PBEsol+D3 run on AlGaNSb (P3m1) finished: calculated energy band gap = 0.0 eV